Calculated properties

| crystal | space group | functional | result |
|---|---|---|---|
| Sr2ZnGe2Si | P63/mmc | r2SCAN | solar absorptance of an opaque sample 54 %; luminous transmittance T_lum for a 10 nm thin film 23 %; hyperbolic bandwidth 0.00 eV; ⟨ε2^inter⟩ (800–2500 nm) 7.8 |
| Hf2Ni2Rh4C | I4/mmm | r2SCAN | solar absorptance of an opaque sample 45 %; luminous transmittance T_lum for a 10 nm thin film 15 %; hyperbolic bandwidth 0.00 eV; ⟨ε2^inter⟩ (800–2500 nm) 29 |
| orthorhombic AgBi₂F₁₁ | Ibam, orthorhombic | r2SCAN | solar absorptance of an opaque sample 82 %; luminous transmittance T_lum for a 10 nm thin film 70 %; hyperbolic bandwidth 0.00 eV; ⟨ε2^inter⟩ (800–2500 nm) 3.8 |
| tetragonal Eu₄Bi₂O | I4/mmm, tetragonal | r2SCAN+rVV10 | solar absorptance of an opaque sample 67 %; luminous transmittance T_lum for a 10 nm thin film 48 %; hyperbolic bandwidth 0.00 eV; ⟨ε2^inter⟩ (800–2500 nm) 10 |
| half-Heusler MnAuSb | - | r2SCAN | solar absorptance of an opaque sample 50 %; luminous transmittance T_lum for a 10 nm thin film 23 %; ⟨ε2^inter⟩ (800–2500 nm) 21 |
| monoclinic Sc₂CO | C2/c, monoclinic | r2SCAN | solar absorptance of an opaque sample 66 %; luminous transmittance T_lum for a 10 nm thin film 46 %; hyperbolic bandwidth 0.00 eV; ⟨ε2^inter⟩ (800–2500 nm) 8.7 |
| Ti2Fe3Ge2 | R3m | r2SCAN | solar absorptance of an opaque sample 47 %; luminous transmittance T_lum for a 10 nm thin film 19 %; hyperbolic bandwidth 0.00 eV; ⟨ε2^inter⟩ (800–2500 nm) 33 |
| orthorhombic Ba₂Rh₄Si₅ | Cmcm, orthorhombic | r2SCAN | solar absorptance of an opaque sample 51 %; luminous transmittance T_lum for a 10 nm thin film 24 %; hyperbolic bandwidth 0.00 eV; ⟨ε2^inter⟩ (800–2500 nm) 21 |
| hexagonal Ca₃Ag₃AsP₂ | P-62m, hexagonal | r2SCAN | solar absorptance of an opaque sample 62 %; luminous transmittance T_lum for a 10 nm thin film 39 %; hyperbolic bandwidth 0.00 eV; ⟨ε2^inter⟩ (800–2500 nm) 2.4 |
| Sc2CSe | R-3m | r2SCAN | solar absorptance of an opaque sample 63 %; luminous transmittance T_lum for a 10 nm thin film 35 %; hyperbolic bandwidth 0.00 eV; ⟨ε2^inter⟩ (800–2500 nm) 3.6 |